First-principles data

Ni7Cu5 (Pmm2) by HSE (remark: other calculations of this phase find no net moment) -> magnetic moment 4.93 μB per formula unit
Te2O3F2 (P-1) by r²SCAN+rVV10 -> total magnetic moment per formula unit 0.00 μB
Zn4Be6Ge3Si7N20 (Pc) by HSE -> total spin moment 0.00 μB/formula unit
Bi2TeI (R-3m) by optB86b-vdW -> total magnetic moment per formula unit 0.00 μB
BaScCo4P4 (P4/mmm) by r²SCAN -> magnetic moment 2.55 μB/formula unit
chalcopyrite AgAlTe2 by r²SCAN -> total spin moment per formula unit 0.00 μB
LaMn3O4 (Pm-3n) by GGA-PBEsol (remark: another spin order may be lower) -> net magnetic moment 9.48 μB per formula unit
RbMnCrS2 (Cmme) by r²SCAN -> total spin moment 0.00 μB per formula unit
KAgS (Cmcm) by r²SCANh -> total magnetic moment per formula unit 0.00 μB
RbLiO2 (C2/m) by r²SCAN -> magnetic moment 0.00 μB per formula unit
MgGa2Br8 (P-1) by r²SCAN+rVV10 -> magnetic moment 0.00 μB per formula unit
BaFe2Si2O8 (P31m) by r²SCAN+U -> net magnetic moment 0.00 μB per formula unit